PET-OMat-S (machine-learned potential) gives cubic LiMoOsAl [F-43m] a GH of 90.52 GPa, a VRH Young's modulus of 232.9 GPa, a C11 of 261.6 GPa, a C12 of 142.0 GPa, a C44 of 119.5 GPa and an isotropic Poisson ratio (VRH) of 0.287.
PET-OMat-S (machine-learned potential) gives BaCeGe2 [Cmcm] a GH of 24.63 GPa, a VRH Young's modulus of 60.91 GPa, an isotropic Poisson ratio (VRH) of 0.236, a polycrystalline P-wave velocity of 3.468 km s⁻¹, an isotropic aggregate VS of 2.038 km s⁻¹ and an elastic Debye temperature θD of 217.4 K.
PET-MAD-S 1.6 (machine-learned potential) predicts that monoclinic Ba2SrPd6Sn3 [C2/m] has a GH of 23.14 GPa, a VRH Young's modulus of 60.90 GPa, a highest phonon frequency at q = 0 for the cell used in the calculation of 193.0 cm-1, an E_mix (ref. BaPd2Sn and SrPd2Sn, both R-3m) of 5.334 meV/atom, an isotropic Poisson ratio (VRH) of 0.316 and a polycrystalline P-wave velocity of 3.400 km s⁻¹.
SevenNet-0 (machine-learned potential) gives Hf2Si [Pnma] a GH of 37.07 GPa, a VRH Young's modulus of 102.0 GPa, a relative energy E_rel (reference: I4/mcm structure) of 78.30 meV/atom, an isotropic Poisson ratio (VRH) of 0.376, a polycrystalline P-wave velocity of 4.090 km s⁻¹ and an isotropic aggregate VS of 1.823 km s⁻¹.
PET-OMAD-S (machine-learned potential) gives tetragonal ordered CdS0.2Se0.6Te0.2 [I4mm] a GH of 22.90 GPa, a VRH Young's modulus of 60.98 GPa, a C11 of 98.45 GPa, a C12 of 54.24 GPa, a C13 of 46.67 GPa and a C33 of 66.61 GPa.
rev-vdW-DF2 predicts that AlSiTe [C2/m] has a GH of 22.01 GPa, a VRH Young's modulus of 54.00 GPa and an isotropic Poisson ratio (VRH) of 0.227.
PET-OMat-S+D3(BJ) (machine-learned potential) gives MgVI4 [R-3m] a GH of 10.85 GPa, a VRH Young's modulus of 27.56 GPa, a C11 of 58.95 GPa, a C12 of 13.43 GPa, a C13 of 6.17 GPa and a C33 of 26.42 GPa.
PET-OMat-S (machine-learned potential) predicts that rhombohedral ordered HgS0.25Se0.25Te0.5 [R3m] has a GH of 13.54 GPa, a VRH Young's modulus of 36.15 GPa, a C11 of 58.31 GPa, a C12 of 26.16 GPa, a C13 of 23.33 GPa and a C33 of 65.47 GPa.
MACE-MPA-0 (machine-learned potential) gives Sc3Ir2Mg3 [P-62m] a GH of 28.52 GPa, a VRH Young's modulus of 76.74 GPa, a C11 of 131.4 GPa, a C12 of 66.99 GPa, a C13 of 66.16 GPa and a C33 of 94.09 GPa.
LDA predicts that triclinic ordered Sn0.5Si0.25Ge0.25Se2 [P-1] has a GH of 20.26 GPa, a VRH Young's modulus of 51.51 GPa, a highest phonon frequency at q = 0 for the cell used in the calculation of 353.6 cm-1 and an isotropic Poisson ratio (VRH) of 0.272.
MACE-MPA-0 (machine-learned potential) predicts that monoclinic VMo4 [C2/m] has a GH of 102.6 GPa, a VRH Young's modulus of 275.9 GPa, an isotropic Poisson ratio (VRH) of 0.345, a polycrystalline P-wave velocity of 6.776 km s⁻¹, an isotropic aggregate VS of 3.297 km s⁻¹ and an elastic Debye temperature θD of 444.3 K.
PET-OMAD-S (machine-learned potential) gives rhombohedral LaPt2Ga [R-3m] a GH of 23.10 GPa, a VRH Young's modulus of 64.44 GPa, a C11 of 154.1 GPa, a C12 of 88.87 GPa, a C13 of 75.95 GPa and a C33 of 133.2 GPa.
PET-OMAD-S (machine-learned potential) gives CdGa4Sb4S [R3m] a GH of 24.34 GPa, a VRH Young's modulus of 62.68 GPa, a C11 of 87.56 GPa, a C12 of 32.09 GPa, a C13 of 27.17 GPa and a C33 of 94.26 GPa.
MACE-MPA-0 (machine-learned potential) gives rhombohedral ordered Mg0.4Cd0.6Se0.2Te0.8 [R3m] a GH of 12.37 GPa, a VRH Young's modulus of 33.16 GPa, a C11 of 55.03 GPa, a C12 of 26.46 GPa, a C13 of 22.17 GPa and a C33 of 60.92 GPa.
PET-OMat-S (machine-learned potential) gives trigonal Ta2W3Co4 [P-3m1] a GH of 45.27 GPa, a VRH Young's modulus of 127.2 GPa, a C11 of 325.8 GPa, a C12 of 195.8 GPa, a C13 of 153.8 GPa and a C33 of 356.9 GPa.
PET-OMat-S (machine-learned potential) gives orthorhombic MoRu4Co3 [Cmm2] a GH of 128.2 GPa, a VRH Young's modulus of 326.7 GPa, an isotropic Poisson ratio (VRH) of 0.274, a polycrystalline P-wave velocity of 6.130 km s⁻¹, an isotropic aggregate VS of 3.421 km s⁻¹ and an elastic Debye temperature θD of 484.4 K.
SevenNet-0 (machine-learned potential) predicts that orthorhombic Ba4MnCuSi6 [Fmm2] (remark: not the ground state) has a GH of 20.17 GPa, a VRH Young's modulus of 52.66 GPa, an isotropic Poisson ratio (VRH) of 0.305, a polycrystalline P-wave velocity of 4.008 km s⁻¹, an isotropic aggregate VS of 2.122 km s⁻¹ and an elastic Debye temperature θD of 238.9 K.
PBEsol predicts that Ba2UCdO6 [Fm-3m] has a GH of 46.63 GPa, a VRH Young's modulus of 123.1 GPa, an isotropic Poisson ratio (VRH) of 0.320, a polycrystalline P-wave velocity of 4.838 km s⁻¹ and an isotropic aggregate VS of 2.488 km s⁻¹.
PBEsol predicts that zinc-blende AlAs [F-43m] (at 1.5 GPa) has a GH of 39.46 GPa, a VRH Young's modulus of 101.4 GPa, a C11 of 113.6 GPa, a C12 of 61.12 GPa and a C44 of 51.89 GPa. Experiment gives AlAs (F-43m) at ambient pressure a shear modulus of 42.4 GPa, a Young's modulus of 116 GPa and a C44 of 59 GPa. Experiment gives AlAs (zinc blende, F-43m) at ambient pressure a C11 of 119.3 GPa (300 K). Experiment gives AlAs (zincblende, F-43m) at ambient pressure a C12 of 57.5 GPa.
PET-OMAD-S (machine-learned potential) predicts that monoclinic HgIn2TeSe3 [Cm] has a GH of 14.95 GPa, a VRH Young's modulus of 38.72 GPa, a highest phonon frequency at q = 0 for the cell used in the calculation of 201.6 cm-1, an E_mix (ref. HgIn2Se4 and HgIn2Te4, both P-42m) of 1.447 meV/atom, an isotropic Poisson ratio (VRH) of 0.295 and a polycrystalline P-wave velocity of 2.862 km s⁻¹.
MACE-MPA-0 (machine-learned potential) predicts that Pd4Cd3Al [I4/mmm] has a GH of 33.12 GPa, a VRH Young's modulus of 90.34 GPa, a C11 of 152.1 GPa, a C12 of 69.55 GPa, a C13 of 105.8 GPa and a C33 of 130.2 GPa.
PET-OMat-S (machine-learned potential) predicts that tetragonal BaCuSn3 [I4mm] has a GH of 16.51 GPa, a VRH Young's modulus of 44.33 GPa, a C11 of 61.27 GPa, a C12 of 46.11 GPa, a C13 of 34.69 GPa and a C33 of 67.95 GPa.
r²SCAN+rVV10 gives trigonal Sn3SeTe2 [P-3m1] (remark: doubtful: differences from other cells or methods may come from unequal k-meshes, smearings or other settings) a GH of 31.19 GPa and a VRH Young's modulus of 77.24 GPa.
PBEsol gives Hf2PtNiSi2 [R3m] a GH of 78.20 GPa, a VRH Young's modulus of 203.3 GPa, a C11 of 273.5 GPa, a C12 of 121.4 GPa, a C13 of 111.4 GPa and a C33 of 290.0 GPa.
EAM (force field) gives Ni4PdPt3 [I4/mmm] a GH of 56.80 GPa, a VRH Young's modulus of 156.3 GPa, a C11 of 294.2 GPa, a C12 of 148.3 GPa, a C13 of 191.1 GPa and a C33 of 236.1 GPa.
PET-OMAD-S+D3(BJ) (machine-learned potential) gives orthorhombic Zn3SeTe2 [Imm2] a GH of 24.44 GPa, a VRH Young's modulus of 64.34 GPa, an isotropic Poisson ratio (VRH) of 0.316, a polycrystalline P-wave velocity of 3.944 km s⁻¹, an isotropic aggregate VS of 2.045 km s⁻¹ and an elastic Debye temperature θD of 232.7 K.
SevenNet-0 (machine-learned potential) gives tetragonal CaMgAu2Sn [I-4m2] a GH of 10.35 GPa, a VRH Young's modulus of 29.45 GPa, a C11 of 67.92 GPa, a C12 of 56.36 GPa, a C13 of 57.62 GPa and a C33 of 111.0 GPa.
MACE-MPA-0 (machine-learned potential) predicts that orthorhombic ordered Cs3OCl0.5Br0.5 [Cmmm] has a GH of 8.02 GPa, a VRH Young's modulus of 20.78 GPa, an isotropic Poisson ratio (VRH) of 0.296, a polycrystalline P-wave velocity of 2.601 km s⁻¹, an isotropic aggregate VS of 1.400 km s⁻¹ and an elastic Debye temperature θD of 138.0 K.
r2SCAN predicts that In4Al2P3As3 [P3m1] (on the lattice of In4Ga2P3As3) has a GH of 35.50 GPa, a VRH Young's modulus of 90.79 GPa, a C11 of 122.3 GPa, a C12 of 44.44 GPa and a C13 of 36.70 GPa.
PET-MAD-S 1.6 (machine-learned potential) predicts that CsCdAs [C2/m] (remark: doubtful: it relaxed to a cell whose proportions differ from the given one's by over 8%) has a GH of 10.15 GPa, a VRH Young's modulus of 25.80 GPa, an isotropic Poisson ratio (VRH) of 0.271, a polycrystalline P-wave velocity of 2.615 km s⁻¹, an isotropic aggregate VS of 1.466 km s⁻¹ and an elastic Debye temperature θD of 145.1 K.
PBEsol predicts that tetragonal BeAg2TiSe4 [I-4] has a GH of 12.79 GPa, a VRH Young's modulus of 35.99 GPa, a C11 of 78.22 GPa, a C12 of 58.96 GPa and a C13 of 57.51 GPa.
PET-OMat-S (machine-learned potential) gives orthorhombic SrSnAs [Cmcm] a GH of 16.35 GPa, a VRH Young's modulus of 41.49 GPa, an isotropic Poisson ratio (VRH) of 0.269, a polycrystalline P-wave velocity of 3.128 km s⁻¹, an isotropic aggregate VS of 1.759 km s⁻¹ and an elastic Debye temperature θD of 188.7 K.